{"compound": "Na3PtSc3O8", "space_group": "R-3m", "method": "r2SCAN", "zz component of the Na electric-field-gradient tensor in its principal axis system [×10²¹ V/m²]": -0.84, "EFG asymmetry (Na)": 0.36, "magnitude of the Na quadrupole coupling constant [MHz]": 2.12, "highest Na NQR frequency [MHz]": 1.08, "zz component of the Sc electric-field-gradient tensor in its principal axis system [×10²¹ V/m²]": 3.41, "EFG asymmetry (Sc)": 0.15}